Computed values

HSE gives Ga2PdPt3Lu2 (P3m1, trigonal) (remark: doubtful: it includes the strain energy of another functional's geometry) a formation energy of -1.2 eV per atom. MS0 gives CSi5 (C222, orthorhombic) (+1.5% biaxial strain in the (010) plane) an energy relative to the unstrained cell of 5.487 meV/atom and a mean in-plane stress, positive in tension of 3.541 GPa. r²SCAN predicts that Cr2MnGeSe6 (R3, rhombohedral) has an energy above hull of 125 meV/atom, a cohesive energy of 3.52 eV/atom and a density of 5.59 g/cm³. r²SCAN predicts that Al2H3P3O9 (P63/m, hexagonal) has a mean Bader charge (Al) of 2.62 e, a mean Bader charge (H) of -0.59 e, a mean Bader charge (P) of 3.72 e and a mean Bader charge (O) of -1.63 e. r2SCAN+rVV10 gives La4Sr2Sb3O2 (I4/mmm, tetragonal) a plasma frequency of 2.35 eV, a rms Fermi velocity of 4.89 ×10⁵ m/s, a resistivity times mean free path of 48.3 ×10⁻¹⁶ Ω m², a lowest plasma frequency of 0.29 eV, a highest plasma frequency of 2.87 eV and a resistivity times mean free path along best axis of 32.3 ×10⁻¹⁶ Ω m². r²SCAN gives Sc6As2PTe3 (C2/m) a unscreened plasma energy of free electrons of 2.98 eV, a least unscreened plasma energy over polarisations of 1.95 eV, a lowest plasmon of 17.08 eV, a sunlight absorbed by an opaque piece of 61 %, a daylight through a 10 nm film of 45 % and a width of hyperbolic range of 0.38 eV. r2SCAN+rVV10 gives a 2D slab of BSe (two layers, turned 180°, Se over a hollow) an ionization energy of 5.6 eV. r2SCAN+U gives NiSr2TeO6 (P21/c, monoclinic) a rms displacement at 298 K (Sr, a) of 0.081 Å, a rms displacement at 298 K (Sr, b) of 0.085 Å, a rms displacement at 298 K (Sr, c) of 0.081 Å, a rms displacement at 298 K (Ni, a) of 0.067 Å, a rms displacement at 298 K (Ni, b) of 0.067 Å and a rms displacement at 298 K (Ni, c) of 0.067 Å. r²SCAN predicts that a random mixed crystal of MnxY1−xCoGe (x = 0.5) (Pnma, orthorhombic) has a mean sizes of spin moments in atomic spheres (Mn) of 3.83 μB, a mean sizes of spin moments in atomic spheres (Y) of 0.05 μB and a mean sizes of spin moments in atomic spheres (Co) of 0.90 μB. r²SCAN gives V4GaPN2 (P-6m2) a field gradient Vzz (Ga) of -13.9 ×10²¹ V/m², a field gradient's asymmetry (Ga) of 0.04, a quadrupole coupling size (Ga) of 57.6 MHz, a highest NQR line (Ga) of 28.8 MHz, a field gradient Vzz (P) of -3.98 ×10²¹ V/m² and a field gradient's asymmetry (P) of 0.06. r²SCAN gives AuY3Ge3 (C2/m, monoclinic) an elastic constant (C44) of 70.1 GPa, an elastic constant (C55) of 46.2 GPa, an elastic constant (C66) of 55.1 GPa, an elastic constant (C15) of -2.6 GPa, an elastic constant (C25) of 9.5 GPa and an elastic constant (C35) of 6.3 GPa. r2SCAN with HSE06 band edges gives a missing O atom in UPbO4 (Pbcm, orthorhombic) (site 8e at 0.3 0.09 0.58) (remark: further charges may be stable) a transition level above valence band (+2/+1) of 1.51 eV and a transition level below conduction band (+2/+1) of 1.63 eV. r2SCAN + spin-orbit coupling predicts that positive charge carriers (holes) in AlLaGe (I41md, tetragonal) (remark: The undoped crystal's own electrons and holes change the coefficient by 10 μV/K or more up to 10²⁰ per cm³ at 300 K, up to 10²¹ at 600 K and up to 10²¹ at 900 K, and the second set's often at heavier doping and lower temperature too. Those values, of which some even have their sign reversed, hang on the overlap, and on giving electrons and holes the same relaxation time. r2SCAN can close a real gap. HSE06 gives these bands no gap) has a Seebeck coefficient at 900 K (doping 1e+18 per cm³) of -2 μV/K, a Seebeck coefficient at 900 K (doping 1e+19 per cm³) of -1 μV/K, a Seebeck coefficient at 900 K (doping 1e+20 per cm³) of 9 μV/K and a Seebeck coefficient at 900 K (doping 1e+21 per cm³) of 60 μV/K. r²SCAN gives InSn5 (P-1) a formation energy of 0.1 eV per atom. r²SCAN gives Al2MgSe4 (I-42m, tetragonal) (+1.5% biaxial strain in the (001) plane) a computed band gap of 2.6 eV. r²SCAN gives LaLi3P2 (P-3m1, trigonal) a magnetic moment of 0.0 μB per atom. r2SCAN+U predicts that Co2RbO4 (Pmmn, orthorhombic) has a mean Bader basin volume (Rb) of 26.1 Å³, a mean Bader basin volume (Co) of 7.0 Å³ and a mean Bader basin volume (O) of 12.4 Å³. r2SCAN+rVV10 predicts that HgLi2Br4 (I-4, tetragonal) has an energy above hull of 36 meV/atom, a cohesive energy of 2.60 eV/atom, a density of 4.53 g/cm³ and a formation energy with spin-orbit coupling of -1.187 eV/atom. r2SCAN+rVV10 predicts that HgTlPF6 (Cm, monoclinic) has an energy above hull of 63 meV/atom, a cohesive energy of 3.70 eV/atom, a density of 6.30 g/cm³ and a formation energy with spin-orbit coupling of -2.340 eV/atom. r²SCAN gives SrPd3In2 (P6/mmm) a unscreened plasma energy of free electrons of 4.90 eV, a least unscreened plasma energy over polarisations of 2.60 eV, a lowest plasmon of 7.50 eV, a plasmonic quality −ε1/ε2 at 633 nm of 0.75, a sunlight absorbed by an opaque piece of 38 % and a daylight through a 10 nm film of 41 %. r2SCAN + spin-orbit coupling predicts that n-type carriers in CsAuNH3 (C2/c, monoclinic) (remark: The undoped crystal's own electrons and holes change the coefficient by 10 μV/K or more up to 10¹⁸ per cm³ at 900 K, and the second set's often at heavier doping and lower temperature too. Those values hang on the gap, and on giving electrons and holes the same relaxation time. r2SCAN usually makes a gap too narrow. HSE06 gives these bands a gap of 1.08 eV) has a Seebeck coefficient at 900 K (doping 1e+18 per cm³) of -600 μV/K, a Seebeck coefficient at 900 K (doping 1e+19 per cm³) of -474 μV/K, a Seebeck coefficient at 900 K (doping 1e+20 per cm³) of -279 μV/K and a Seebeck coefficient at 900 K (doping 1e+21 per cm³) of -103 μV/K. r²SCAN gives Ni3BaAs2 (C2/m, monoclinic) a states at the Fermi level per eV per atom of its element (Ba 5d) of 0.49, a states at the Fermi level per eV per atom of its element (Ni 3d) of 0.97, a states at the Fermi level per eV per atom of its element (As 4s) of 0.034 and a states at the Fermi level per eV per atom of its element (As 4p) of 0.50. r²SCAN gives CdZnCa2Si2 (C2/m, monoclinic) a density of 3.897 g/cm³, a mean distance to the nearest neighbour of 2.694 Å, a lattice constant a of 18.07 Å, a lattice constant b of 4.325 Å, a lattice constant c of 7.534 Å and a β of the conventional cell of 114.6 °. r2SCAN+rVV10 predicts that CsAs2S4 (P-1, triclinic) has a distance to the next valence band of 0.14 eV.